Computed values

Compound; Symmetry; Method; Result; measured
M'-type GdTaO4; -; r²SCAN; "D_calc 8.81 g cm⁻³; ΔE vs. competing phases -63 meV/atom; E_coh per atom 7.40 eV/atom"; -
monoclinic Au3TeI; P21/m, #11; r2SCAN+rVV10; "D_calc 9.30 g cm⁻³; ΔE vs. competing phases 112 meV/atom; E_coh per atom 3.04 eV/atom"; -
monoclinic RbLi3Cl4; C2/m, #12; r2SCAN+rVV10; "D_calc 2.21 g cm⁻³; ΔE vs. competing phases 68 meV/atom; E_coh per atom 3.47 eV/atom"; -
orthorhombic Al4As2Se3; Imm2, #44; r2SCAN+rVV10; "D_calc 3.81 g cm⁻³; ΔE vs. competing phases 7 meV/atom; E_coh per atom 4.06 eV/atom"; -
orthorhombic CuZnSeBr; Pmmn, #59; r2SCAN+D4; "D_calc 5.32 g cm⁻³; ΔE vs. competing phases 92 meV/atom"; -
rhombohedral PbSb2Te4; R-3m, #166; r2SCAN+rVV10; "D_calc 6.87 g cm⁻³; ΔE vs. competing phases 7 meV/atom; E_coh per atom 2.90 eV/atom"; -
tetragonal FeOF; I41md, #109; r²SCAN; "D_calc 4.63 g cm⁻³; ΔE vs. competing phases 46 meV/atom; E_coh per atom 4.86 eV/atom"; FeOF (rutile, P42/mnm): density 4.56 g/cm³ (X-ray density, X-ray cell)
cubic MgV2Mo; Fm-3m, #225; r²SCAN; "D_calc 5.92 g cm⁻³; E_coh per atom 4.01 eV/atom; N(E_F) 0.10 per eV per atom"; -
Ho2MgSe4; Fd-3m; r2SCAN+rVV10; "D_calc 5.82 g cm⁻³; ΔE vs. competing phases 6 meV/atom"; -
orthorhombic PbAl2O4; Ama2, #40; r²SCAN; "D_calc 5.47 g cm⁻³; ΔE vs. competing phases 18 meV/atom; E_coh per atom 5.75 eV/atom"; PbAl2O4 (P21): density 5640 kg/m³
YAgMg; P63/mmc; r²SCAN; "D_calc 5.308 g cm⁻³; avg. NN distance r_NN 2.983 angstrom; unit-cell edge length a 4.907 angstrom; c 6.634 angstrom; mean bond length at the Mg site for 10-fold coordination 3.151 angstrom"; -
orthorhombic V3BC2; Cmcm, #63; r²SCAN; "D_calc 5.76 g cm⁻³; ΔE vs. competing phases 45 meV/atom; E_coh per atom 6.57 eV/atom; N(E_F) 0.46 per eV per atom"; -
rhombohedral CaBe4SiAs2; R-3m, #166; r2SCAN+rVV10; "D_calc 3.40 g cm⁻³; E_coh per atom 3.97 eV/atom"; -
monoclinic BaBeB2O5; P21, #4; r²SCAN; "D_calc 4.02 g cm⁻³; ΔE vs. competing phases 94 meV/atom; E_coh per atom 6.44 eV/atom"; -
monoclinic VCl2·2H2O; C2/m, #12; PBE; "D_calc 2.16 g cm⁻³; ΔE vs. competing phases 18 meV/atom; E_coh per atom 3.72 eV/atom"; -
triclinic Mg(ClO2)2; P-1, #2; r2SCAN+rVV10; "D_calc 2.81 g cm⁻³; ΔE vs. competing phases 225 meV/atom; E_coh per atom 3.03 eV/atom"; -